DFT results

[rev-vdW-DF2] MnS₂ (space group P3̄m1) (remark: other calculations of this phase find no net moment): magnetic moment = 2.81 μB/formula unit
[PBEsol] LiRuBr₆ (space group R3̄) (remark: not the ground state): magnetic moment = 0.82 μB/formula unit